Computed values

When CaF2-type In₂Pt is calculated with GGA-PBE, the unit cell volume is 271.8 Å³ and the number of atoms in the cell is 12.

We ran r2SCAN+U on Br₆GaTlU in P3̄1c and found that its unit cell volume (Z = 2) is 699.7 Å³.

When CsVMoO6 in P3 is calculated with r²SCAN, the unit cell volume is 151.7 Å³, the number of formula units Z is 1 and the volume per atom is 16.85 Å³.

We ran PET-OMAD-S (machine-learned potential) on Ba₃Ge₄ in Immm and found that its unit cell volume is 415.5 Å³, its number of formula units Z is 2 and its volume per atom is 29.68 Å³.

When AsPdSr in P6₃/mmc is calculated with GGA-PBEsol, the unit cell volume (6 atoms) is 138.5 Å³.

When Se₂Te₂TiZr in P3̄m1 is calculated with r2SCAN+rVV10, the unit cell volume is 156.8 Å³ and the number of atoms in the cell is 6.

We ran r²SCAN on Au₇Cu₂ in P3̄1m and found that its unit cell volume (9 atoms) is 147.6 Å³ and its volume per atom is 16.40 Å³.

We ran r²SCAN on anti-La2O3-type trimagnesium dinitride and found that its unit cell volume is 57.60 Å³ and its number of formula units Z is 1.

We ran GGA-PBEsol on HfRuAl2 in F-43m and found that its unit cell volume is 247.2 Å³ and its number of formula units Z is 4.

When TaNbO4 in Cmmm is calculated with GGA-PBEsol, the unit cell volume (12 atoms) is 140.0 Å³.

When F₆Hg₃Se₂Ta in C2/m is calculated with r2SCAN+rVV10, the unit cell volume (24 atoms) is 483.4 Å³.

When AgF₆Tl in P1̄ is calculated with r²SCAN, the unit cell volume (8 atoms) is 108.6 Å³.

When MoV₂Zn in Immm is calculated with MACE-MPA-0 (machine-learned potential), the unit cell volume is 110.2 Å³ and the number of formula units Z is 2.

We ran AM05 on Mg3ZnGe8 in R-3m and found that its unit cell volume (hexagonal axes) is 737.5 Å³ and its number of formula units Z is 3.

When AlSc₃ in Pm3̄m is calculated with LDA, the unit cell volume (4 atoms) is 80.37 Å³.

We ran SevenNet-0 (machine-learned potential) on MgTi4InN2 in P-6m2 and found that its unit cell volume is 117.8 Å³ and its number of atoms in the cell is 8.